First-principles data

Formula; Space group; Method; Result
Au2Ni2In; P3m1; DFT (PBEsol); unit cell volume (10 atoms) 154.5 Å³
MnCaBr4; C2/m; r²SCAN+U+rVV10; unit cell volume (12 atoms) 353.6 Å³
Cu2CeLaO2Te2; P4mm; r2SCAN meta-GGA; "unit cell volume (Z = 1) 161.5 Å³; volume per atom 20.19 Å³"
PtNb2Si2; Immm; DFT (PBEsol); "unit cell volume (10 atoms) 150.8 Å³; volume per atom 15.08 Å³"
ilmenite NaSbO3; R-3; DFT (PBE); "unit cell volume (hexagonal axes, Z = 6) 409.2 Å³; volume per atom 13.64 Å³"
Ga2Ni2Ge; P-3m1; r2SCAN meta-GGA; "unit cell volume 68.45 Å³; number of atoms in the cell 5; volume per atom 13.69 Å³"
Sn2CuTe2F2; P-4m2; r2SCAN meta-GGA; "unit cell volume 152.0 Å³; number of formula units Z 1; volume per atom 21.71 Å³"
GaPtV; Cmcm; HSE06 hybrid DFT; "unit cell volume 179.5 Å³; number of atoms in the cell 12"